Calculated properties

Compound	Symmetry	Functional	Energy above hull [meV/atom]	Cohesive energy [eV/atom]	States at Fermi level [per eV per atom]	Unenhanced Sommerfeld coefficient [mJ/(mol K²)]	Density [g/cm³]
tetragonal FeRh4In3	#123	r2SCAN meta-GGA	7	4.64	0.32	6.00	10.74